Crystal & Space group & Method & Remark & Result \\
\hline
SnTiSr$_2$O$_6$ & Fm-3m & rigid-ion Morse (force field) & - & volume of the conventional unit cell (40 atoms) 509.4 Å³; volume per atom 12.73 Å³ \\
Ba3ZnO4 & R-3c & AM05 & - & unit cell volume (hexagonal axes) 886.8 Å³; number of formula units Z 6; volume per atom 18.48 Å³ \\
CoIr & R-3m & SevenNet-l3i5 (machine-learned potential) & not the ground state & unit cell volume (hexagonal axes) 76.32 Å³; number of atoms in the cell 6 \\
Pb$_3$NiSr & I4mm & PET-OMat-S (machine-learned potential) & - & unit cell volume 280.9 Å³; number of formula units Z 2; volume per atom 28.09 Å³ \\
ZrTiNb & P-6m2 & GGA-PBEsol & - & unit-cell volume 55.82 Å³; number of atoms in the cell 3 \\
VAs & Cmcm & r²SCAN & - & volume of the unit cell (8 atoms) 130.9 Å³; volume per atom 16.36 Å³ \\
AgRb$_3$O & Pm-3m & HSE06 & - & conventional cell volume 178.1 Å³; number of formula units Z 1; volume per atom 35.62 Å³ \\
Zr3TiCo4Ni4Zn4 & I-42m & r²SCAN & - & conventional cell volume 423.6 Å³; number of atoms in the cell 32; volume per atom 13.24 Å³ \\